When Fr2LiGa3F12 (space group No. 166) is calculated with DFT-r2SCAN, the electron band mass is 0.51 m0.
When InGa3Al4N8 (space group No. 156) is calculated with DFT-HSE06, the electron band mass is 0.35 m0.